Ni3Sn-type InTi₃ by r²SCAN => unit cell volume 143.9 Å³, number of formula units Z 2
caesium cadmium triiodide [Pm3̄m] by GGA-PBEsol => unit cell volume (5 atoms) 204.9 Å³, volume per atom 40.98 Å³